DFT results

## AgCdCuSe4Si in No. 82
DFT-HSE06 results
calculated smallest direct gap: 1.38 eV

## TlCoPuS3 in P21/m
DFT-HSE06 results
calculated smallest direct gap: 1.56 eV

## HfF4 (hafnium tetrafluoride) in No. 14
DFT-r2SCAN results
calculated smallest direct gap: 7.14 eV
calculated fundamental gap including spin–orbit effects: 7.07 eV

## VAsO2Br in P21/m
DFT-HSE06 results
calculated smallest direct gap: 3.66 eV